At the r2SCAN level, chalcopyrite ZnSiP2 [I-42d] shows a theoretical Eg (direct) of 1.55 eV. As measured, it has a smallest direct gap of 2.96 eV (298 K).
At the HSE06 level, CsIrCl6 [R-3m, rhombohedral] shows a theoretical Eg (direct) of 0.93 eV.
At the r2SCAN+rVV10 level, K3OCl [Pnma, orthorhombic] shows a theoretical Eg (direct) of 1.48 eV.
At the HSEsol level, MgCdO2 [Pna21] shows a theoretical Eg (direct) of 2.86 eV, a D_calc of 5.18 g/cm3 and a decomposition energy (negative if stable) of 86 meV atom⁻¹.